Calculations on CuZnGaSe3 (space group Cm, no. 8) with HSE06 + spin-orbit coupling yield a relaxation-time-normalized electrical conductivity of the undoped crystal at 600 K of 5.2e-05 ×10¹⁸ per Ω m s and a relaxation-time-normalized electrical conductivity of the undoped crystal at 900 K of 0.0042 ×10¹⁸ per Ω m s.
Calculations on K2BeH4 (space group Pnma) with r2SCAN shifted to the HSE06 gap yield a real part of the refractive index for E ∥ a at 589 nm of 1.64, a RI at 589 nm (along b) of 1.65 and a refractive index along the c axis at 589 nm of 1.65.
With DFT-r2SCAN, we obtain for HfNi5 (space group P6/mmm, no. 191) an Im ε_inter at ħω = 0.5 eV of 101, an Im ε_inter at ħω = 0.75 eV of 74, an Im ε_inter at ħω = 1 eV of 47, an Im ε_inter at ħω = 1.25 eV of 42, an Im ε_inter at ħω = 1.5 eV of 34 and an Im ε_inter at ħω = 2 eV of 23.
With PBEsol + spin-orbit coupling, we obtain for Zr5Sn3N (space group P63/mcm, no. 193) an a-axis resistivity at 300 K of 93 uOhm cm and a resistivity parallel to c at 300 K of 45 uOhm cm.